[r2SCAN] Zr2N2S (P63/mmc): mass per unit volume = 5.52 g/cm³, energy relative to competing phases = -181 meV/atom, cohesive energy per atom = 6.77 eV/atom
[r2SCAN] RbTaB2O6 (Ima2): mass per unit volume = 4.53 g/cm³, energy relative to competing phases = -4 meV/atom, cohesive energy per atom = 6.59 eV/atom
[r2SCAN] CALGO (I4mm): mass per unit volume = 6.02 g/cm³, energy relative to competing phases = 5 meV/atom, cohesive energy per atom = 6.48 eV/atom
[r2SCAN] SrHgBiH (P3m1): mass per unit volume = 8.19 g/cm³, energy relative to competing phases = 55 meV/atom, cohesive energy per atom = 2.19 eV/atom
[r2SCAN] Ca2EuN2 (P-3m1): mass per unit volume = 4.82 g/cm³, energy relative to competing phases = 144 meV/atom, cohesive energy per atom = 4.02 eV/atom, electronic density of states at the Fermi level N(EF) = 0.17 per eV per atom
[r2SCAN] NaFe2S3 (P21/m): mass per unit volume = 2.84 g/cm³, energy relative to competing phases = -3 meV/atom, cohesive energy per atom = 4.01 eV/atom
[r2SCAN] NbPtSn (P63mc): mass per unit volume = 12.47 g/cm³, cohesive energy per atom = 5.51 eV/atom, electronic density of states at the Fermi level N(EF) = 0.79 per eV per atom
[r2SCAN+rVV10] TeSe2O6 (P-3): mass per unit volume = 4.63 g/cm³, cohesive energy per atom = 3.56 eV/atom
[r2SCAN+D4] AlSi2O5(OH) (P1), spin polarisation off: mass per unit volume = 2.25 g/cm³ [lab value: AlSi2O5(OH) (pyrophyllite, P-1): density 2.8 g/cm³ (printed as specific gravity)]
[PBE] CaMn4Pd3O12 (Im-3): mass per unit volume = 6.39 g/cm³, cohesive energy per atom = 4.69 eV/atom
[r2SCAN+rVV10] elpasolite Cs2NaBiF6 (Fm-3m): mass per unit volume = 5.43 g/cm³, energy relative to competing phases = -37 meV/atom, cohesive energy per atom = 3.97 eV/atom
[r2SCAN] La2AuTl (Pmma): mass per unit volume = 9.71 g/cm³, energy relative to competing phases = 49 meV/atom, cohesive energy per atom = 4.00 eV/atom, electronic density of states at the Fermi level N(EF) = 0.96 per eV per atom